DFT results

Mn2SnSi [Cmmm] | PBEsol+DMFT | Sommerfeld coefficient γ 26.636 mJ/(mol K²)
Ni2LaSi2 [I4/mmm] | PBEsol+DMFT | Sommerfeld coefficient γ 8.570 mJ/(mol K²)
V2WTaP4 [Fmm2] | PBEsol+DMFT | Sommerfeld coefficient γ 11.248 mJ/(mol K²)
Mo3Ta5 [Im-3m] | PBEsol+DMFT | Sommerfeld coefficient γ 20.400 mJ/(mol K²)
CoRh2Se6, thin (100)-oriented layer, slab thickness of about 9 Å, indexed in the ordered cell, Se atoms nearest the surface replaced with S | PBEsol+DMFT | Sommerfeld coefficient γ 31.923 mJ/(mol K²)
Fe2Ru2V3 [R-3m] | PBEsol+DMFT | Sommerfeld coefficient γ 52.241 mJ/(mol K²)
RhCuSrSb2 [P4/nmm], (100)-oriented surface, d_slab = 4.5 Å | PBEsol+DMFT | Sommerfeld coefficient γ 6.590 mJ/(mol K²)
Ga2V3, thin (100)-oriented layer, roughly 10 Å in thickness, outermost Ga sites occupied by Zn | PBEsol+DMFT | Sommerfeld coefficient γ 20.080 mJ/(mol K²)
D022 VPd3 [I4/mmm] | PBEsol+DMFT (remark: not the ground state) | Sommerfeld coefficient γ 14.244 mJ/(mol K²)
InMo4C2As [P-6m2], at the lattice parameters of V4InC2As | PBEsol+DMFT | Sommerfeld coefficient γ 11.584 mJ/(mol K²)
GaFeSi2 [Cmcm] | PBEsol+DMFT | Sommerfeld coefficient γ 4.484 mJ/(mol K²)
NiZn3 [I4/mmm] | PBEsol+DMFT | Sommerfeld coefficient γ 2.772 mJ/(mol K²)
PtMoO4 [P2/c] | PBEsol+DMFT | Sommerfeld coefficient γ 6.966 mJ/(mol K²)
1T-VSe2 [P-3m1], uniaxial strain ∥ [0001]: +2%, transverse dimensions constant | PBEsol+DMFT | Sommerfeld coefficient γ 12.072 mJ/(mol K²)
Al3Co2 [P-3m1] | PBEsol+DMFT | Sommerfeld coefficient γ 13.620 mJ/(mol K²)
V3As [Pm-3n], at the lattice parameters of V3P | PBEsol+DMFT | Sommerfeld coefficient γ 4.208 mJ/(mol K²)
AuFe4Mo [F-43m], -1% equibiaxial strain in (001) | PBEsol+DMFT | Sommerfeld coefficient γ 80.16 mJ/(mol K²)
CoVSrP2 [I-4m2] | PBEsol+DMFT | Sommerfeld coefficient γ 19.520 mJ/(mol K²)
CrP2 [C2/m], (100)-oriented surface, d_slab = 7.1 Å | PBEsol+DMFT | Sommerfeld coefficient γ 5.652 mJ/(mol K²)
FeMn3B4 [Pm] | PBEsol+DMFT | Sommerfeld coefficient γ 81.12 mJ/(mol K²)
PdNi3 [P4/mmm], (110) surface, 3.6 Å film | PBEsol+DMFT | Sommerfeld coefficient γ 149.96 mJ/(mol K²)
VWS4 [Cm] | PBEsol+DMFT | Sommerfeld coefficient γ 7.440 mJ/(mol K²)
CoGdSi3 [I4mm], (100)-oriented surface, d_slab = 4.0 Å | PBEsol+DMFT | Sommerfeld coefficient γ 12.690 mJ/(mol K²)
NbSbTe [P4/nmm], at the lattice parameters of PuSbTe | PBEsol+DMFT | Sommerfeld coefficient γ 11.607 mJ/(mol K²)